Calculated properties

Calculations on tetragonal Zn2CuV [P4/mmm] with N12 (remark: not the ground state) yield an elastic stiffness coefficient c12 of 87.40 GPa, an elastic stiffness coefficient c13 of 98.05 GPa, an elastic stiffness coefficient c33 of 146.0 GPa, an elastic stiffness coefficient c44 of 92.71 GPa, a maximum local spin moment of 0.779 Bohr magnetons and a polycrystalline Poisson's ratio ν (Hill average) of 0.291. With r2SCAN, we obtain for tetragonal Ni2CaGeSi [P4/nmm] (remark: doubtful) an elastic stiffness coefficient c12 of 54.48 GPa.